First-principles data

Formula  Symmetry  Method  Remark  BSE absorption cross-section at the first O K-edge peak [Mb]
monoclinic sodium ethanedioate  P2_1/c, No. 14  the Bethe-Salpeter equation for an X-ray absorption spectrum (on r2SCAN's bands)  at one of O's 2 sites  2.25